Simulation summary

Crystal & Symmetry & Case & Theory & Remark & Result & experiment \\
\hline
AlMg$_{3}$ & Pm$\bar{3}$m, #221 & - & r2SCAN & - & per-atom electron population of the occupied Al(3p) states 3.5; occupied Al 3p band center relative to the Fermi level -2.44 eV & - \\
PuBaCsO$_{4}$ & I4mm, #107 & - & HSE06 & - & computed direct gap E$_{g}$^dir 3.11 eV & - \\
NiAs-type BaO & P63/mmc & -2.4% uniaxial strain along [1-100] & PBEsol+D3(BJ)+SOC & - & computed E$_{g}$ (direct) 2.349 eV & unstrained BaO (NaCl type, Fm-3m): smallest direct gap = 3.98 eV (single crystal, 2 K, direct gap at X point) \\
Ga$_{3}$InP$_{3}$Sb & P3m1, #156 & at 1 GPa & r2SCAN & - & mean atomic volume 23.4 Å3/atom & - \\
monoclinic HfO2 & P21/c & Ca on Hf's site next to Si on Hf's site & HSE06 & the host may rearrange around Ca_Hf–Si_Hf(+1); a lower state of Ca_Hf–Si_Hf(+1) may be missing; the host may rearrange around Ca_Hf(0) & pairing energy (isolated defects minus complex) for $\mathrm{Ca_{Hf}}^{0}$ + $\mathrm{Si_{Hf}}^{+}$ ⇌ ($\mathrm{Ca_{Hf}}$-$\mathrm{Si_{Hf}}$)$^{+}$ 1.27 eV & - \\
BaAg$_{2}$K$_{2}$Cl$_{6}$ & C2/m, #12 & - & r2SCAN+rVV10 & - & first-neighbor distance r(Ag–Cl) 2.44 Å; first-neighbor distance r(Ba–Cl) 3.03 Å; first-neighbor distance r(K–Cl) 3.06 Å & - \\
NbTaAu$_{6}$S$_{8}$ & P$\bar{4}$m2, #115 & - & PBEsol & - & mean atomic volume 25.1 Å3/atom & - \\
GeAsTe & Pnna, #52 & at 300 K & r2SCAN+rVV10 & - & a-axis lattice thermal conductivity of a single 100 nm grain 2.2 W/m·K; single-grain lattice thermal conductivity κ$_{l}$ (b axis, 100 nm grain) 1.9 W/m·K; intragrain lattice thermal conductivity along c for a grain size of 100 nm 0.36 W/m·K & - \\
CeAgOTe & P4/nmm & - & r2SCAN & - & enthalpy of formation -2.05 eV per atom & - \\
Sr3NiZn2 & Pnma & (011) surface, no spin & r2SCAN+rVV10 & - & γ$_{surf}$ 0.72 J/m2 & - \\
CaBaS$_{2}$ & R$\bar{3}$m, #166 & at 600 K & r2SCAN+rVV10 & - & lattice thermal conductivity along the a axis 2.5 W/m·K; b-axis lattice thermal conductivity 2.5 W/m·K; lattice thermal conductivity along [001] 2.2 W/m·K & - \\
Y2CoIr3Ga4 & P-4m2 & - & r2SCAN & - & first-neighbor distance r(Co–Ga) 2.42 Å; first-neighbor distance r(Ir–Ga) 2.42 Å; first-neighbor distance r(Y–Ga) 3.15 Å & - \\